Calculated properties

crystal & symmetry & method & total magnetic moment [μB per formula unit] \\
\hline
Hf3MgN4 & R-3m & r²SCAN & 0.00 \\